| Compound | Space group | Functional | Result |
|---|---|---|---|
| CsAuF6 | R-3 | DFT-r2SCAN | V_zz at the Cs nucleus 1.23 ×10²¹ V/m²; EFG asymmetry parameter η at the Cs site 0.00; absolute value of the nuclear quadrupole coupling constant of cesium 0.102 MHz; highest-frequency Cs NQR line 0.022 MHz; V_zz at the F nucleus 29.0 ×10²¹ V/m²; EFG asymmetry parameter η at the F site 0.04 |
| Ti-Mo-Ni compound Ti5MoNi4 | P4/mmm | DFT-r2SCAN | V_zz at the Mo nucleus 8.57 ×10²¹ V/m²; EFG asymmetry parameter η at the Mo site 0.00; absolute value of the nuclear quadrupole coupling constant of molybdenum 4.56 MHz; highest-frequency Mo NQR line 1.37 MHz |
| Pd-Ag-Au compound PdAg4Au7 | P-1 | DFT-r2SCAN | V_zz at the Pd nucleus 1.14 ×10²¹ V/m²; EFG asymmetry parameter η at the Pd site 0.45; absolute value of the nuclear quadrupole coupling constant of palladium 18.1 MHz; highest-frequency Pd NQR line 5.24 MHz |
| Pt3AgB (platinum silver boride) | Imm2 | DFT-r2SCAN | V_zz at the Ag nucleus 5.01 ×10²¹ V/m²; EFG asymmetry parameter η at the Ag site 0.84; V_zz at the B nucleus -0.30 ×10²¹ V/m²; EFG asymmetry parameter η at the B site 0.34; absolute value of the nuclear quadrupole coupling constant of boron 0.295 MHz; highest-frequency B NQR line 0.150 MHz |
| CsZnPO4 | Pna21 | DFT-r2SCAN | V_zz at the Cs nucleus 8.33 ×10²¹ V/m²; EFG asymmetry parameter η at the Cs site 0.88; absolute value of the nuclear quadrupole coupling constant of cesium 0.691 MHz; highest-frequency Cs NQR line 0.136 MHz; V_zz at the Zn nucleus 1.82 ×10²¹ V/m²; EFG asymmetry parameter η at the Zn site 0.52 |
| Sc4Se2S | Cmmm | DFT-r2SCAN | V_zz at the Se nucleus -1.07 ×10²¹ V/m²; EFG asymmetry parameter η at the Se site 0.35; V_zz at the S nucleus -0.47 ×10²¹ V/m²; EFG asymmetry parameter η at the S site 0.81; absolute value of the nuclear quadrupole coupling constant of sulfur 0.794 MHz; highest-frequency S NQR line 0.438 MHz |
| Pd2As2O7 | C2/m | DFT-r2SCAN | V_zz at the As nucleus 13.4 ×10²¹ V/m²; EFG asymmetry parameter η at the As site 0.57; absolute value of the nuclear quadrupole coupling constant of arsenic 101 MHz; highest-frequency As NQR line 53.1 MHz |
| Ba2NdCu2NbO8 | P4/mmm | r2SCAN+U | V_zz at the Ba nucleus 3.44 ×10²¹ V/m²; EFG asymmetry parameter η at the Ba site 0.00; absolute value of the nuclear quadrupole coupling constant of barium 19.7 MHz; highest-frequency Ba NQR line 9.83 MHz; V_zz at the Cu nucleus -12.8 ×10²¹ V/m²; EFG asymmetry parameter η at the Cu site 0.00 |
| argyrodite-type Ag8TiS6 | - | DFT-r2SCAN | V_zz at the Ti nucleus 1.95 ×10²¹ V/m²; EFG asymmetry parameter η at the Ti site 0.45; absolute value of the nuclear quadrupole coupling constant of titanium 11.7 MHz; highest-frequency Ti NQR line 2.45 MHz |
| Li-Cd-Al compound Li4CdAl3 | P-4m2 | DFT-r2SCAN | V_zz at the Cd nucleus -1.08 ×10²¹ V/m²; EFG asymmetry parameter η at the Cd site 0.00 |
| c-Na3PSe4 | - | DFT-r2SCAN | V_zz at the Na nucleus -0.89 ×10²¹ V/m²; EFG asymmetry parameter η at the Na site 0.00; absolute value of the nuclear quadrupole coupling constant of sodium 2.23 MHz; highest-frequency Na NQR line 1.11 MHz; V_zz at the P nucleus 0.00 ×10²¹ V/m²; V_zz at the Se nucleus 49.0 ×10²¹ V/m² |
| BaAu2GaGe | I-4m2 | DFT-r2SCAN | V_zz at the Ba nucleus 5.15 ×10²¹ V/m²; EFG asymmetry parameter η at the Ba site 0.00; absolute value of the nuclear quadrupole coupling constant of barium 29.4 MHz; highest-frequency Ba NQR line 14.7 MHz; V_zz at the Ga nucleus -3.77 ×10²¹ V/m²; EFG asymmetry parameter η at the Ga site 0.00 |
| UCr4C4 (uranium chromium carbide) | I4/m | DFT-r2SCAN | V_zz at the Cr nucleus -3.19 ×10²¹ V/m²; EFG asymmetry parameter η at the Cr site 0.48; absolute value of the nuclear quadrupole coupling constant of chromium 11.6 MHz; highest-frequency Cr NQR line 6.00 MHz; V_zz at the C nucleus 0.88 ×10²¹ V/m²; EFG asymmetry parameter η at the C site 0.14 |
| EuIr2Si2 (europium iridium silicide) | I4/mmm | DFT-r2SCAN | V_zz at the Eu nucleus -10.2 ×10²¹ V/m²; EFG asymmetry parameter η at the Eu site 0.00; absolute value of the nuclear quadrupole coupling constant of europium 222 MHz; highest-frequency Eu NQR line 66.7 MHz; V_zz at the Si nucleus 1.38 ×10²¹ V/m²; EFG asymmetry parameter η at the Si site 0.01 |
| Hf-Pd-Zn compound HfPd2Zn | I4/mmm | DFT-r2SCAN | V_zz at the Hf nucleus -0.21 ×10²¹ V/m²; EFG asymmetry parameter η at the Hf site 0.00; absolute value of the nuclear quadrupole coupling constant of hafnium 16.7 MHz; highest-frequency Hf NQR line 3.58 MHz; V_zz at the Pd nucleus -4.37 ×10²¹ V/m²; EFG asymmetry parameter η at the Pd site 0.00 |
| Ba2Mg2B2TeO10 | Cmce | DFT-r2SCAN | V_zz at the Te nucleus 25.7 ×10²¹ V/m²; EFG asymmetry parameter η at the Te site 0.04 |
| Ba2AgO2F2 | I4/mmm | DFT-r2SCAN | V_zz at the Ag nucleus 11.3 ×10²¹ V/m²; EFG asymmetry parameter η at the Ag site 0.00; V_zz at the Ba nucleus -5.07 ×10²¹ V/m²; EFG asymmetry parameter η at the Ba site 0.00; absolute value of the nuclear quadrupole coupling constant of barium 29.0 MHz; highest-frequency Ba NQR line 14.5 MHz |
| SrHgZn2F8 (strontium mercury zinc fluoride) | I-4 | DFT-r2SCAN | V_zz at the Sr nucleus -1.52 ×10²¹ V/m²; EFG asymmetry parameter η at the Sr site 0.00; absolute value of the nuclear quadrupole coupling constant of strontium 11.2 MHz; highest-frequency Sr NQR line 1.86 MHz |
| C13H13Cl4N2OSb | P-1 | r2SCAN+rVV10 | V_zz at the Sb nucleus -13.4 ×10²¹ V/m²; EFG asymmetry parameter η at the Sb site 0.20; absolute value of the nuclear quadrupole coupling constant of antimony 176 MHz; highest-frequency Sb NQR line 52.3 MHz; V_zz at the O nucleus -17.2 ×10²¹ V/m²; EFG asymmetry parameter η at the O site 0.83 |
| AgNiS2 (silver nickel sulfide) | R-3m | DFT-r2SCAN | V_zz at the Ag nucleus -19.2 ×10²¹ V/m²; EFG asymmetry parameter η at the Ag site 0.00; V_zz at the Ni nucleus 2.23 ×10²¹ V/m²; EFG asymmetry parameter η at the Ni site 0.00; absolute value of the nuclear quadrupole coupling constant of nickel 8.73 MHz; highest-frequency Ni NQR line 4.37 MHz |
| La-Sc-Ga compound LaSc2Ga3 | P4/mmm | DFT-r2SCAN | V_zz at the La nucleus -10.3 ×10²¹ V/m²; EFG asymmetry parameter η at the La site 0.00; absolute value of the nuclear quadrupole coupling constant of lanthanum 51.4 MHz; highest-frequency La NQR line 11.0 MHz; V_zz at the Sc nucleus 0.50 ×10²¹ V/m²; EFG asymmetry parameter η at the Sc site 0.00 |
| Ti3InN (titanium indium nitride) | Pm-3m | DFT-r2SCAN | V_zz at the Ti nucleus -9.38 ×10²¹ V/m²; EFG asymmetry parameter η at the Ti site 0.00; absolute value of the nuclear quadrupole coupling constant of titanium 56.0 MHz; highest-frequency Ti NQR line 12.0 MHz; V_zz at the In nucleus -0.25 ×10²¹ V/m²; EFG asymmetry parameter η at the In site 0.00 |
| Cs2GeTe4 | Pnma | r2SCAN+rVV10 | V_zz at the Cs nucleus -4.07 ×10²¹ V/m²; EFG asymmetry parameter η at the Cs site 0.79; absolute value of the nuclear quadrupole coupling constant of cesium 0.337 MHz; highest-frequency Cs NQR line 0.067 MHz; V_zz at the Ge nucleus -7.01 ×10²¹ V/m²; EFG asymmetry parameter η at the Ge site 0.54 |
| Zr-Pd-Cu compound Zr2Pd2Cu | P4/mbm | DFT-r2SCAN | V_zz at the Zr nucleus -4.19 ×10²¹ V/m²; EFG asymmetry parameter η at the Zr site 0.70; absolute value of the nuclear quadrupole coupling constant of zirconium 17.8 MHz; highest-frequency Zr NQR line 4.96 MHz; V_zz at the Pd nucleus 10.9 ×10²¹ V/m²; EFG asymmetry parameter η at the Pd site 0.54 |